First-principles data

compound  space group  theory  remark  result
monoclinic C3H9BrSn  #11  r²SCAN+D3(BJ)  -  density 2.377 g/cm³; mean distance to the nearest neighbour 1.270 Å; lattice constant a 6.274 Å; lattice constant b 7.931 Å; lattice constant c 6.844 Å; β of the conventional cell 90.76 °
tetragonal Ga5Mn  #140  r2SCAN meta-GGA  -  density 6.62 g/cm³
monoclinic Al4InSb5  #8  r2SCAN meta-GGA  -  density 4.528 g/cm³; mean distance to the nearest neighbour 2.686 Å; lattice constant a 14.65 Å; lattice constant b 4.420 Å; lattice constant c 10.82 Å; β of the conventional cell 119.5 °
amorphous Hf62La22Si16 oxynitride with 19% N  -  r²SCAN+rVV10  a learned potential made the glass  density 7.846 g/cm³; Young's modulus 120.651 GPa; mean coordination of the cations 5.918; mean bond length 2.175 Å; formation energy -3.212 eV/atom